Task: estimate the r²SCAN with HSE06 band edges result for La vacancy in LaSi2P6 in Cmc21 (site 4a at 0 0.31 0.98) (remark: further charges may be stable).
Answer: transition level above valence band (0/-3) 1.06 eV and transition level below conduction band (0/-3) 0.40 eV

Q: What does HSE06 give for an In monovacancy in CuAu-ordered InAlAs2?
A: The transition level above valence band (+3/+1) is 0.40 eV, the transition level below conduction band (+3/+1) is 1.13 eV, the transition level above valence band (+1/-1) is 0.61 eV, the transition level below conduction band (+1/-1) is 0.92 eV, the transition level above valence band (-1/-2) is 0.78 eV and the transition level below conduction band (-1/-2) is 0.75 eV.

Q: What does HSE06 give for La on the Sb site in LaSb3O9 in Cmcm (site 4a: 0 0 0) (remark: further charges may be stable)?
A: The transition level above valence band (-1/-2) is 0.92 eV and the transition level below conduction band (-1/-2) is 2.60 eV.

Task: estimate the HSE06 result for Li on Sr's site in Sr2TiO(PO4)2 in Cc (site 4a at 0 0.38 0.5) (remark: further charges may be stable).
Answer: transition level above valence band (0/-1) 0.75 eV and transition level below conduction band (0/-1) 3.79 eV

Q: What does DD-RSH-CAM give for Br on Te's site in LaGaTe2 in P21/m (site 2e at 0.7 0.25 0.42)?
A: The transition level above valence band (+1/0) is 1.37 eV and the transition level below conduction band (+1/0) is 0.00 eV.

Q: What does HSE06 give for interstitial O in ilmenite-type MgGeO3 in R-3?
A: The transition level above valence band (+2/+1) is 0.77 eV, the transition level below conduction band (+2/+1) is 5.16 eV, the transition level above valence band (+1/0) is 1.52 eV, the transition level below conduction band (+1/0) is 4.42 eV, the transition level above valence band (0/-2) is 4.34 eV and the transition level below conduction band (0/-2) is 1.59 eV.

Task: estimate the HSE06 result for a defect pair of H in an interstitial position and a native O interstitial in alpha-quartz SiO2 in P3_221.
Answer: transition level above valence band (+1/0) 2.29 eV, transition level below conduction band (+1/0) 5.49 eV, transition level above valence band (0/-1) 2.77 eV and transition level below conduction band (0/-1) 5.01 eV

Q: What does r²SCAN+rVV10 with HSE06 band edges give for a P monovacancy in BaCaMgSbP in Cmc2_1?
A: The transition level above valence band (+2/+1) is 0.21 eV, the transition level below conduction band (+2/+1) is 1.09 eV, the transition level above valence band (+1/0) is 1.06 eV and the transition level below conduction band (+1/0) is 0.23 eV.

Task: estimate the HSE06 result for a native Bi interstitial in AcBi3S6 in P2_1/m (remark: further charges may be stable).
Answer: transition level above valence band (+3/+1) 1.53 eV, transition level below conduction band (+3/+1) 0.51 eV, transition level above valence band (+1/0) 2.04 eV and transition level below conduction band (+1/0) 0.00 eV

Task: estimate the HSE06 result for Sb replacing In in melt-quenched amorphous InGaZnO4 (mean across sites) (remark: this method failed its lab check; a learned potential made the glass; often metastable).
Answer: transition level above valence band (+2/+1) 2.66 eV and transition level below conduction band (+2/+1) 0.03 eV

Task: estimate the HSE06 result for Al replacing Ge in AgInGeTe4 in I-4.
Answer: transition level above valence band (0/-1) 0.03 eV and transition level below conduction band (0/-1) 1.32 eV

Task: estimate the r²SCAN with HSE06 band edges result for a P monovacancy in Mg2SnSiP4 in I-4.
Answer: transition level above valence band (0/-1) 1.60 eV and transition level below conduction band (0/-1) 0.74 eV

Q: What does HSE06 give for a native N interstitial in Zr2N2Se in P6_3/mmc?
A: The transition level above valence band (+1/0) is 0.24 eV, the transition level below conduction band (+1/0) is 0.91 eV, the transition level above valence band (0/-1) is 0.61 eV, the transition level below conduction band (0/-1) is 0.54 eV, the transition level above valence band (-1/-3) is 1.07 eV and the transition level below conduction band (-1/-3) is 0.08 eV.

Task: estimate the HSE06 result for Sn replacing Sb in AgNiSbS3 in P2_12_12_1.
Answer: transition level above valence band (0/-1) 0.56 eV and transition level below conduction band (0/-1) 1.16 eV

Task: estimate the HSE06 result for Al on Zr's site in ZrSnF6 in P2/c.
Answer: transition level above valence band (+1/-1) 1.52 eV and transition level below conduction band (+1/-1) 3.51 eV

Task: estimate the r²SCAN result for a defect pair of Mg replacing Sc and a Sc monovacancy in bixbyite Sc2O3.
Answer: transition level above valence band (0/-1) 0.65 eV

Q: What does HSE06 give for Cl on S's site in rock-salt BaS in Fm-3m?
A: The transition level above valence band (+1/0) is 3.08 eV and the transition level below conduction band (+1/0) is 0.04 eV.

Task: estimate the HSE06 result for a S monovacancy in wurtzite-stannite Cu2CdSiS4 (Wyck. 4b, frac. coords. 0.22 0.84 0.87).
Answer: transition level above valence band (+2/0) 0.25 eV, transition level below conduction band (+2/0) 2.09 eV, transition level above valence band (0/-1) 2.01 eV, transition level below conduction band (0/-1) 0.32 eV, transition level above valence band (-1/-2) 2.15 eV and transition level below conduction band (-1/-2) 0.18 eV

Q: What does HSE06 give for F replacing Te in InSiTe3 in C2/m (Wyckoff position 8j (0.24, 0.17, 0.74))?
A: The transition level above valence band (+1/0) is 1.07 eV and the transition level below conduction band (+1/0) is 0.03 eV.

Task: estimate the DD-RSH-CAM result for vanadium replacing Al in BaAl(BO3)F2 in P-62c.
Answer: transition level above valence band (-1/-2) 10.58 eV

Q: What does r²SCAN+rVV10 with HSE06 band edges give for O replacing Cl in ICl3 in P2_1/c (4e site (0.25, 0.75, 0.3))?
A: The transition level above valence band (0/-1) is 1.57 eV and the transition level below conduction band (0/-1) is 1.31 eV.

Q: What does HSE06 give for a native Na interstitial in NaTa3O8 in Ibam?
A: The transition level above valence band (+1/0) is 4.22 eV and the transition level below conduction band (+1/0) is 0.01 eV.

Q: What does HSE06 give for a defect pair of Zn replacing In and Zn replacing In in bixbyite In2O3 in Ia-3?
A: The transition level above valence band (0/-2) is 1.70 eV and the transition level below conduction band (0/-2) is 0.90 eV.

Q: What does r²SCAN with HSE06 band edges give for Na replacing Ga in monoclinic Ga2O3 (4i position, fractional coordinates 0.34, 0, 0.19) (remark: further charges may be stable)?
A: The transition level above valence band (-1/-2) is 1.91 eV and the transition level below conduction band (-1/-2) is 2.27 eV.